CsBBr3 (space group Pnnm) was studied in r2SCAN+rVV10, where its volume equals 30 Å^3/atom. Within r2SCAN meta-GGA, Ca2La2Y (space group No. 164) is found to have a hull distance of 17 meV atom⁻¹, a cohesive energy of the solid of 3.21 eV/atom and a density of 3.77 g/cm^3. SnGeSe4 (space group No. 5) (-3% uniaxial strain parallel to [100]) was studied in DFT (PBEsol), where its softest optical mode frequency at q = 0 (negative if unstable) equals 38.18 cm⁻¹. Within r2SCAN meta-GGA, Sr3Ga11 (space group Immm) is found to have a product of resistivity and electron mean free path along the least favourable axis of 22.0 ×10⁻¹⁶ Ω m².